{"formula": "trigonal Zr₂HfPb₃Se₉", "sg": "P3m1, No. 156", "xc": "PBEsol", "volume of the conventional unit cell [Å³]": 435.6, "number of atoms in the cell": 15}
{"formula": "orthorhombic TaTi₂O₂N", "sg": "Amm2, No. 38", "xc": "PBEsol", "volume of the conventional unit cell (12 atoms) [Å³]": 124.9, "volume per atom [Å³]": 10.41}
{"formula": "MgHgSe2", "sg": "I-42d", "xc": "HSE06", "volume of the conventional unit cell [Å³]": 445.4, "number of atoms in the cell": 16}
{"formula": "cubic Ga₄Sb₃P", "sg": "P4̄3m, No. 215", "xc": "PET-OMat-S (machine-learned potential)", "volume of the conventional unit cell [Å³]": 220.6, "number of atoms in the cell": 8}